Computed values

Q: What does r2SCAN+rVV10 give for Hg2AgBSe4 [#82]?
A: The E_f is -0.16 eV atom⁻¹.

Task: estimate the DFT (r2SCAN) result for InCo2La [#51].
Answer: average Bader volume per La atom 23.3 Å^3, average Bader volume per Co atom 14.7 Å^3 and average Bader volume per In atom 27.9 Å^3

Q: What does r2SCAN+rVV10 give for alpha-Bi2O5Se [#39]?
A: The net spin moment is 0.00 μB per atom.

Task: estimate the DFT (r2SCAN) result for calcium hexafluoroplatinate [#148].
Answer: Pugh ratio (K/G) 1.29, longitudinal wave velocity 2.75 km s⁻¹, shear sound velocity 1.70 km s⁻¹, average sound velocity 1.87 km s⁻¹, Debye temperature TD 228 K and minimal lattice thermal conductivity (k_min) 0.57 W m⁻¹ K⁻¹